Simulation summary

1. BaIrTeO6 (P312): r2SCAN V_zz(Ba) -14.3 ×10²¹ V/m², barium electric field gradient (EFG) asymmetry parameter 0.06, magnitude of e²qQ/h at the Ba site 81.4 MHz, highest ν_NQR(Ba) 40.7 MHz, V_zz(Te) 8.04 ×10²¹ V/m², tellurium electric field gradient (EFG) asymmetry parameter 0.29
2. triclinic C11H11NO4S (P-1, triclinic): r2SCAN+rVV10 V_zz(N) -11.2 ×10²¹ V/m², nitrogen electric field gradient (EFG) asymmetry parameter 0.09, magnitude of e²qQ/h at the N site 5.51 MHz, highest ν_NQR(N) 4.26 MHz, V_zz(S) 3.51 ×10²¹ V/m², sulfur electric field gradient (EFG) asymmetry parameter 0.14
3. Ba2TmNbO6 (Fm-3m): r2SCAN V_zz(Ba) 0.00 ×10²¹ V/m², V_zz(Tm) 0.00 ×10²¹ V/m², V_zz(Nb) 0.00 ×10²¹ V/m²
4. Y2Ni2Zn (Immm): r2SCAN V_zz(Zn) 7.31 ×10²¹ V/m², zinc electric field gradient (EFG) asymmetry parameter 0.58, magnitude of e²qQ/h at the Zn site 21.6 MHz, highest ν_NQR(Zn) 6.11 MHz
5. monoclinic Ag1 Au6 Si1 Sr2 (C2/m, monoclinic): r2SCAN V_zz(Sr) 1.88 ×10²¹ V/m², strontium electric field gradient (EFG) asymmetry parameter 0.07, magnitude of e²qQ/h at the Sr site 13.8 MHz, highest ν_NQR(Sr) 2.31 MHz, V_zz(Ag) -11.6 ×10²¹ V/m², silver electric field gradient (EFG) asymmetry parameter 0.15
6. monoclinic Al1 Ge6 Pr2 (C2/m, monoclinic): r2SCAN V_zz(Al) -1.31 ×10²¹ V/m², aluminum electric field gradient (EFG) asymmetry parameter 0.82, magnitude of e²qQ/h at the Al site 4.63 MHz, highest ν_NQR(Al) 1.26 MHz
7. monoclinic N6 Nb1 Y5 (C2/m, monoclinic): r2SCAN V_zz(Nb) 1.48 ×10²¹ V/m², niobium electric field gradient (EFG) asymmetry parameter 0.33, magnitude of e²qQ/h at the Nb site 11.5 MHz, highest ν_NQR(Nb) 1.89 MHz
8. triclinic Cu1 La2 O6 Ru1 (P-1, triclinic): r2SCAN+U V_zz(La) 11.6 ×10²¹ V/m², lanthanum electric field gradient (EFG) asymmetry parameter 0.91, magnitude of e²qQ/h at the La site 57.8 MHz, highest ν_NQR(La) 11.3 MHz, V_zz(Cu) -15.4 ×10²¹ V/m², copper electric field gradient (EFG) asymmetry parameter 0.46
9. tetragonal Ca2 Ge3 Hf1 Pt4 (P-4m2, tetragonal): r2SCAN V_zz(Ca) -0.71 ×10²¹ V/m², calcium electric field gradient (EFG) asymmetry parameter 0.23, magnitude of e²qQ/h at the Ca site 0.696 MHz, highest ν_NQR(Ca) 0.148 MHz, hafnium electric field gradient (EFG) asymmetry parameter 0.00
10. Pr2O2Te (I4/mmm): r2SCAN V_zz(O) 0.76 ×10²¹ V/m², oxygen electric field gradient (EFG) asymmetry parameter 0.00, magnitude of e²qQ/h at the O site 0.469 MHz, highest ν_NQR(O) 0.141 MHz
11. rhombohedral Mg1 Sn4 Te5 (R-3m, rhombohedral): r2SCAN+rVV10 V_zz(Mg) 0.20 ×10²¹ V/m², magnesium electric field gradient (EFG) asymmetry parameter 0.00, magnitude of e²qQ/h at the Mg site 0.986 MHz, highest ν_NQR(Mg) 0.296 MHz
12. monoclinic Ba1 Sr5 Te6 (C2/m, monoclinic): r2SCAN+rVV10 V_zz(Ba) 0.22 ×10²¹ V/m², barium electric field gradient (EFG) asymmetry parameter 0.61, magnitude of e²qQ/h at the Ba site 1.28 MHz, highest ν_NQR(Ba) 0.680 MHz